Calculations on orthorhombic Ac2SbO2 [Cmce] with DFT-r2SCAN yield a magnetic moment per formula unit of 0.00 μB. With DFT-PBE, we obtain for CeTe [Fm-3m] a magnetic moment per formula unit of 0.99 μB. Calculations on tetragonal Pd4LaCa3N4 [P4/mmm] with r2SCAN+rVV10 yield a magnetic moment per formula unit of 0.00 μB. Calculations on tetragonal Sn4Co4Pa3Th [I-42m] with DFT-r2SCAN yield a magnetic moment per formula unit of 0.00 μB. With r2SCAN+rVV10, we obtain for γ-AgI a magnetic moment per formula unit of 0.00 μB. With optB88-vdW, we obtain for monoclinic Ni2Co2Ru [C2/m] (remark: another spin order may be lower) a magnetic moment per formula unit of 4.03 μB. Calculations on rhombohedral Ni2LiIO6 [R3] with CAM-B3LYP yield a magnetic moment per formula unit of 0.00 μB. Calculations on hexagonal Co3Si [P6_3/mmc] with DFT-r2SCAN yield a magnetic moment per formula unit of 3.92 μB.